orthorhombic triuranium octoxide (No. 65); harmonic phonons (r²SCAN+U, with PBEsol+U's Born charges); r2SCAN+U frequency of the lowest zone-center optical mode (imaginary reported as negative): 44 cm⁻¹; highest Γ-point phonon frequency without LO-TO splitting (r2SCAN+U): 720 cm⁻¹; wavenumber of the softest cell-doubling mode from r²SCAN+U (negative when imaginary): -18 cm⁻¹; frequency of the most unstable phonon mode from r²SCAN+U (negative, or 0 if all modes are stable): -59 cm⁻¹; upper limit of the r²SCAN+U phonon spectrum: 835 cm⁻¹